PtWCl6 (P-1); r2SCAN+rVV10; conventional cell volume: 1161 Å³; number of formula units Z: 6; volume per atom: 24.18 Å³
Ca3Zn5O8 (P3m1); rigid-ion Morse (force field); volume of the conventional unit cell (16 atoms): 224.7 Å³
B32 LiGa; DFT (PBE); volume of the conventional unit cell: 244.6 Å³; number of formula units Z: 8; volume per atom: 15.29 Å³
WMoAl10 (#149); DFT (PBEsol); volume of the conventional unit cell: 181.8 Å³; number of formula units Z: 1; volume per atom: 15.15 Å³
ScAuGe (#186); DFT-LDA; cell volume V: 106.5 Å³; number of atoms in the cell: 6
TiRuRhZn (#216); r2SCAN+SOC; volume of the unit cell: 221.6 Å³; number of formula units Z: 4; volume per atom: 13.85 Å³
Ca2Pd3Zn (#166); MACE-MPA-0 (machine-learned potential); unit cell volume (hexagonal axes, Z = 3): 347.2 Å³
LaIn2BiTe4 (#10); r2SCAN meta-GGA; unit-cell volume: 287.1 Å³; number of atoms in the cell: 8
RbCrI3 (#12); r2SCAN meta-GGA; cell volume V (20 atoms): 791.0 Å³
Ni3Ag (#25); PET-OMat-S (machine-learned potential); conventional cell volume: 50.23 Å³; number of formula units Z: 1
TiIrZn (#164); r2SCAN meta-GGA; volume of the conventional unit cell (Z = 2): 87.18 Å³
LiBiPb2O6 (P4/mmm); SevenNet-l3i5 (machine-learned potential); volume of the unit cell: 153.9 Å³; number of formula units Z: 1; volume per atom: 15.39 Å³
LiGa2Ge2 (#156); r2SCAN meta-GGA; unit cell volume (Z = 1): 97.65 Å³
LaMoN2 (P4/mmm); r2SCAN meta-GGA; cell volume: 57.51 Å³; number of atoms in the cell: 4; volume per atom: 14.38 Å³
MgZnIn (#216); r2SCAN meta-GGA; unit cell volume: 258.7 Å³; number of formula units Z: 4; volume per atom: 21.56 Å³
Li2FeSiO4 (#31); r2SCAN meta-GGA; cell volume: 163.2 Å³; number of atoms in the cell: 16; volume per atom: 10.20 Å³